With r2SCAN shifted to the HSE06 gap, we obtain for CsNaMoO4·2H2O (space group P212121) a na(589 nm) of 1.67, a refractive index at 589 nm for light polarized along b of 1.69 and an index of refraction along c at a wavelength of 589 nm of 1.69.
Calculations on orthorhombic EuGa₃Pd (space group Cmcm) with r2SCAN (remark: metallic, and in good metals electrons carry most of the heat) yield a ratio of bulk to shear moduli (K/G) of 1.91, a P-wave velocity VP of 4.19 km s⁻¹, a transverse sound velocity of 2.33 km s⁻¹, a mean sound velocity vm of 2.59 km s⁻¹, a Debye temperature TD of 287 K and a κ_min of 0.68 W/(m·K).
Calculations on tetragonal Cl₄CrK₂ (space group P4/mmm) with r2SCAN+U+rVV10 shifted to the HSE06 gap yield a zero-frequency electronic refractive index of 1.61, an optical dielectric constant of 2.60, a refractive index at a wavelength of 589 nm of 1.63, a birefringence Δn at long wavelengths of 0.053, a birefringence at 589 nm of 0.055 and an Abbe number of 41.
Calculations on PbPt2O4 (space group P-1) (wavelength: 633, thickness: 10) with r2SCAN+rVV10 yield a CIELAB yellow-blue coordinate b* of 0.0, a chroma in the L*a*b* color space of 7, a solar absorptance of a flat surface of 64 %, a visible light transmittance of a film 10 nm thick of 69 %, a width of the hyperbolic energy window of 0.72 eV and a ΔR between polarizations at 633 nm of 16 points.
With r2SCAN+rVV10, we obtain for Li2Pu2Br7 (space group P-1) a magnetic polarization J of 0.26 T.
Calculations on a cubic CaO(100)/tetragonal BaS₃(001) stack with r2SCAN+rVV10 with HSE06 band edges yield a hole barrier from CaO into BaS₃ of 0.994 eV and an electron barrier from BaS₃ into CaO of 3.85 eV.
With PBEsol, we obtain for orthorhombic Al₃AsP₂ (space group Imm2) (remark: without LO-TO splitting) a highest phonon wavenumber at q = 0 (without LO–TO splitting) of 432 1/cm.
With r2SCAN, we obtain for cubic ordered Ga₀.₂₅Al₀.₇₅As (space group P4̄3m) an electric field gradient asymmetry η at the arsenic nucleus of 0.00, a size of the As NMR quadrupolar coupling CQ of 37.9 MHz and a highest-frequency As NQR line of 19.0 MHz.
With r2SCAN with HSE06 band edges, we obtain for the F_O defect in delta′-O₃SiSr (Wyck. 4e, frac. coords 0.4 0.63 0.55, defect's lowest-energy growth limit) a defect formation energy with EF halfway between the VBM and CBM of 0.15 eV.
Calculations on the Co_Al defect in a-Al₀.₅N₀.₅ (mean value for the sites sampled) with HSE06 (remark: this method missed its lab check in oxides; a learned potential made the glass) yield an Et − EV, vertical transition +1 → 0 of 1.59 eV, an energy separation from the vertical +1 → 0 level up to the conduction band edge of 1.96 eV, an Et − EV, vertical transition 0 → -1 of 1.96 eV, an energy separation from the vertical 0 → -1 level up to the conduction band edge of 1.56 eV, an Et − EV, vertical transition -1 → 0 of 0.45 eV and an energy separation from the vertical -1 → 0 level up to the conduction band edge of 3.02 eV.
With r2SCAN with HSE06 band edges, we obtain for the Siᵢ defect in olivine-type Ca₂S₄Si (at the chemical potential limit most favorable to the defect) a formation energy at the VBM for charge state -2 of 9.66 eV.
Calculations on a cubic SrF₂(110)/rhombohedral BaTiO₃(112̄0) stack, lattice match 2 with r2SCAN+rVV10 with HSE06 band edges yield a hole barrier from SrF₂ into BaTiO₃ of -2.96 eV and an electron barrier from BaTiO₃ into SrF₂ of 2.45 eV.
With r2SCAN, we obtain for tetragonal Ag₃Al₄InLa₂ (space group P4̄m2) an elastic shear modulus of 41.9 GPa, a Young's modulus E of 107 GPa, a negative ratio of transverse to axial strain of 0.28, a ρ_calc of 6.26 g/cm^3, a K of 79.4 GPa and a universal anisotropy index A^U of 0.42.
Calculations on PtSi(110)/Si(111) interface with P substituted for Si (sheet concentration of 1.3×10¹⁴ atoms/cm²) with r2SCAN (remark: the Fermi level reaches a band edge; an idealized interface; this method failed its lab check) yield a Schottky barrier height change for electrons relative to the clean interface of -0.36 eV.
Calculations on AlS (space group R3m) with r2SCAN+rVV10 yield a ρ_calc of 2.25 g/cm^3, an energy relative to the most stable decomposition products of 39 meV/atom and a cohesive energy Ec of 4.42 eV/atom.
With r2SCAN, we obtain for orthorhombic B₃C₅U₄ (space group Pmm2) (uniaxial [100] strain of +2.4%) a maximum first-shell bond length around carbon of 1.576 Å and a ⟨ε⊥⟩ of -0.572 %.
Calculations on rhombohedral Mg₂O₆PbZr (space group R3) with AM05 yield a volume per atom of 12.0 A^3/atom.
With r2SCAN, we obtain for monoclinic AgIn₆Sn₃ (space group P2₁/m) an Ag 4d partial density of states at the Fermi level per eV per Ag atom of 0.050, an In 5s partial density of states at the Fermi level per eV per In atom of 0.11, an In 5p partial density of states at the Fermi level per eV per In atom of 0.28, a Sn 5s partial density of states at the Fermi level per eV per Sn atom of 0.063 and a Sn 5p partial density of states at the Fermi level per eV per Sn atom of 0.43.
Calculations on orthorhombic N₂O₃Zr₃ (space group Cmc2₁) with r2SCAN yield a bulk modulus B of 183 GPa.
Calculations on KNaSrSn (space group F-43m) (on the lattice of KNaCaSn) with PBEsol yield a theoretical lowest direct band-gap energy E_dir of 0.971 eV.
Calculations on hexagonal Rh₂Sn₃ (space group P6₃/mmc) with r2SCAN yield a ρ_calc of 9.12 g/cm^3, an energy relative to the most stable decomposition products of 43 meV/atom, a cohesive energy Ec of 4.50 eV/atom and a total density of states (TDOS) at EF of 0.33 per eV per atom.
With r2SCAN, we obtain for tetragonal Hf₄NiRh (space group I422) a lightness (L*) of 80, a CIE a* of 0.00, a CIELAB yellow-blue coordinate b* of 3 and a colour coordinate C* (CIELAB) of 3.
Calculations on orthorhombic CaO₆Pt₃ (space group Cmmm) with r2SCAN yield an elastic shear modulus of 73 GPa and a Young's modulus E of 195 GPa.
With r2SCAN+SOC, we obtain for p-type transport in orthorhombic CaGe₂O₅ (remark: The holes are so heavy that they may hop rather than move in bands, which the calculation assumes) a thermopower at 900 K for a doping level of 1e+18 cm⁻³ of 895 uV/K, a thermopower at 900 K for a doping level of 1e+19 cm⁻³ of 697 uV/K, a thermopower at 900 K for a doping level of 1e+20 cm⁻³ of 498 uV/K and a thermopower at 900 K for a doping level of 1e+21 cm⁻³ of 300 uV/K.
Calculations on cubic AlFeRu₂ (space group Fm3̄m) (-0.8% isotropic strain within the (110) plane) with HISS (remark: not the ground state) yield a magnetic moment of 1.11 μB per atom.
Calculations on a (101) slab of tetragonal Ni₅Sc₄Zr (space group P4/mmm) (9.2-Å-thick slab) with HSE06 yield a work function Φ of 3.67 eV.
Calculations on the In₀.₆₂₅Al₀.₃₇₅As₀.₃₁₂₅Sb₀.₆₈₇₅/In₀.₆₂₅Ga₀.₃₇₅As₀.₁₈₇₅Sb₀.₈₁₂₅ heterojunction on a (001) In₀.₃₁₂₅Al₀.₆₈₇₅Sb substrate with HSE06+SOC yield an electron barrier from In₀.₆₂₅Al₀.₃₇₅As₀.₃₁₂₅Sb₀.₆₈₇₅ into In₀.₆₂₅Ga₀.₃₇₅As₀.₁₈₇₅Sb₀.₈₁₂₅ of -0.321 eV, a hole barrier from In₀.₆₂₅Al₀.₃₇₅As₀.₃₁₂₅Sb₀.₆₈₇₅ into In₀.₆₂₅Ga₀.₃₇₅As₀.₁₈₇₅Sb₀.₈₁₂₅ of -0.203 eV, a theoretical bandgap of In₀.₆₂₅Al₀.₃₇₅As₀.₃₁₂₅Sb₀.₆₈₇₅ of 0.647 eV and a theoretical bandgap of In₀.₆₂₅Ga₀.₃₇₅As₀.₁₈₇₅Sb₀.₈₁₂₅ of 0.123 eV.
With r2SCAN, we obtain for monoclinic AuGe₃Y₃ (space group C2/m) (remark: metallic, and in good metals electrons carry most of the heat) a ratio of bulk to shear moduli (K/G) of 1.64, a P-wave velocity VP of 4.72 km s⁻¹, a transverse sound velocity of 2.74 km s⁻¹, a mean sound velocity vm of 3.04 km s⁻¹, a Debye temperature TD of 324 K and a κ_min of 0.73 W/(m·K).
Calculations on Ir-193 Moessbauer spectrometry of tetragonal In₅Ir₄Pd (space group P4/mmm) with r2SCAN yield a mean isomer shift δ with respect to metallic iridium of -1.36 mm/s.
With r2SCAN+rVV10, we obtain for rhombohedral AgSb₂Te₄ (space group R3̄m) an exfoliation energy (E_exf) of 22.5 meV/Å^2, a depth of the highest occupied state below the vacuum level in an isolated layer of 4.903 eV, a net sheet magnetisation of a free-standing layer of 0 μB per nm², a theoretical Eg(monolayer) − Eg(bulk) of 0.00 eV and a ΔE_vac across an isolated layer of 0.00 eV.
With r2SCAN+U, we obtain for triclinic CoCu₂F₆Na (space group P1) a mean Bader basin volume V_Bader of Na of 8.0 Å3, a mean Bader basin volume V_Bader of Cu of 10.8 Å3, a mean Bader basin volume V_Bader of Co of 9.5 Å3 and a mean Bader basin volume V_Bader of F of 13.7 Å3.
Calculations on tetragonal CaN₂Ti (space group I4̄2d) with SCAN yield a theoretical lowest direct band-gap energy E_dir of 3.080 eV.